DFT results

With r²SCAN, we obtain for AgPdSbO4 (Imma, #74) an energy above hull of 100 meV/atom, a cohesive energy of 3.87 eV/atom, a density of 7.00 g/cm³ and a formation energy with spin-orbit coupling of -0.883 eV/atom.
Calculations on Li4TlBr5 (P3m1) with r²SCAN+rVV10 yield an energy above hull of 60 meV/atom, a cohesive energy of 3.14 eV/atom, a density of 3.79 g/cm³ and a formation energy with spin-orbit coupling of -1.502 eV/atom.
With r²SCAN+U, we obtain for KMnInF6 (P-31c, #163) an energy above hull of 25 meV/atom and a density of 3.50 g/cm³.
Calculations on Bi2Ti2O7 (Ima2, #46) with r²SCAN yield an energy above hull of 18 meV/atom, a cohesive energy of 5.49 eV/atom, a density of 7.25 g/cm³ and a formation energy with spin-orbit coupling of -2.329 eV/atom.
With r²SCAN+rVV10, we obtain for C13H16O5 (C2, #5) an energy above hull of 227 meV/atom, a cohesive energy of 4.77 eV/atom and a density of 1.48 g/cm³.
Calculations on RbNaIrCl6 (P312, #149) with r²SCAN+rVV10 yield an energy above hull of 82 meV/atom, a cohesive energy of 3.29 eV/atom, a density of 3.18 g/cm³, a formation energy with spin-orbit coupling of -1.373 eV/atom and a cohesive energy with spin-orbit coupling of 3.20 eV/atom.
Calculations on Cs2Rb2P2O7 (C2/m, #12) with r²SCAN yield an energy above hull of 20 meV/atom, a cohesive energy of 4.66 eV/atom and a density of 4.09 g/cm³.
With r²SCAN+U+rVV10, we obtain for TlCu(CO3)(OH) (P6_3/m, #176) an energy above hull of 6 meV/atom, a density of 5.66 g/cm³ and a formation energy with spin-orbit coupling of -1.157 eV/atom.